According to DFT-r2SCAN, TiN has a γ (most stable face and termination, N-rich limit) of 1.52 J/m2 and a WF of the most easily formed facet in its most stable termination at the nitrogen-rich chemical potential limit of 2.74 eV.